Computed values

| formula | space group | system | theory | result |
|---|---|---|---|---|
| PSi2Ti3Zr3 | P-62m | - | PBEsol+DMFT | γ 8.073 mJ/(mol K²) |
| Ni2ScSi3 | I4/mmm | +1% uniaxial strain parallel to [100] | PBEsol+DMFT | γ 6.960 mJ/(mol K²) |
| Ir3La6Sb | P21/m | - | r2SCAN meta-GGA | E_hull 6 meV atom⁻¹; crystal binding energy relative to isolated atoms 5.64 eV/atom; total DOS at the Fermi energy 0.62 per eV per atom; band-structure Sommerfeld coefficient γ_band 14.7 mJ/(mol K²); density 8.32 g/cm^3; heat of formation with spin-orbit effects included -0.870 eV/atom |
| Se2TlTm | R-3m | - | r2SCAN+rVV10 | vibrational entropy at 50 K 38.0 J/(mol K); vibrational entropy at 100 K 85.2 J/(mol K); vibrational entropy at 200 K 146.8 J/(mol K); vibrational entropy at 298 K 185.2 J/(mol K); vibrational entropy at 600 K 254.0 J/(mol K); vibrational entropy at 1000 K 304.8 J/(mol K) |
| O5PSnV | P-1 | - | r2SCAN+U | isochoric heat capacity C_V at T = 50 K 24.8 J/(mol K); isochoric heat capacity C_V at T = 100 K 59.2 J/(mol K); isochoric heat capacity C_V at T = 200 K 110.4 J/(mol K); isochoric heat capacity C_V at T = 298 K 140.0 J/(mol K); isochoric heat capacity C_V at T = 600 K 177.6 J/(mol K); isochoric heat capacity C_V at T = 1000 K 190.4 J/(mol K) |
| BaPdAgAu | R3m | - | r2SCAN meta-GGA | E_hull 90 meV atom⁻¹; crystal binding energy relative to isolated atoms 3.58 eV/atom; total DOS at the Fermi energy 0.40 per eV per atom; band-structure Sommerfeld coefficient γ_band 3.80 mJ/(mol K²); density 8.83 g/cm^3; heat of formation with spin-orbit effects included -0.470 eV/atom |
| Ge2Hf3 | P4/mbm | - | r2SCAN meta-GGA | vibrational entropy at 50 K 17.5 J/(mol K); vibrational entropy at 100 K 61.0 J/(mol K); vibrational entropy at 200 K 130.5 J/(mol K); vibrational entropy at 298 K 177.0 J/(mol K); vibrational entropy at 600 K 262.0 J/(mol K); vibrational entropy at 1000 K 325.0 J/(mol K) |
| HfTiF6 | Fm-3m | - | harmonic phonons (r2SCAN+U, with PBEsol+U's Born charges) | r2SCAN+U top-to-bottom frequency ratio of the first phonon gap (1 if gapless) 1.07; zero-point energy (r2SCAN+U) 48.0 meV atom⁻¹; phonon entropy at 298 K calculated with r²SCAN+U 225.6 J/(mol K); C_V at 298 K (harmonic, r²SCAN+U) 169.6 J/(mol K) |
| BaGa2O7Sb2 | R32 | - | r2SCAN meta-GGA | vibrational entropy at 50 K 49 J/(mol K); vibrational entropy at 100 K 119 J/(mol K); vibrational entropy at 200 K 232 J/(mol K); vibrational entropy at 298 K 318 J/(mol K); vibrational entropy at 600 K 499 J/(mol K); vibrational entropy at 1000 K 646 J/(mol K) |
| Co2NbRh | P4/mmm | - | PET-OMAD-S (machine-learned potential) | min. optical phonon freq. at Γ (imag. as negative) 156.1 cm⁻¹; mean linear expansion coefficient α at 300 K 3.851 ×10⁻⁶ K⁻¹; macroscopic Grüneisen parameter at 300 K 0.851; C_p(300 K) 93.12 J/(mol K); S_298.15 114.64 J/(mol K) |
| Zr2Ti3Nb2 | C2/m | - | r2SCAN meta-GGA | E_hull 110 meV atom⁻¹; crystal binding energy relative to isolated atoms 5.36 eV/atom; total DOS at the Fermi energy 1.19 per eV per atom; band-structure Sommerfeld coefficient γ_band 19.60 mJ/(mol K²); density 6.33 g/cm^3 |
| Sc2Mn12Si7 | P-6 | - | r2SCAN meta-GGA | E_hull 40 meV atom⁻¹; crystal binding energy relative to isolated atoms 4.19 eV/atom; total DOS at the Fermi energy 0.36 per eV per atom; band-structure Sommerfeld coefficient γ_band 18.1 mJ/(mol K²); density 5.30 g/cm^3 |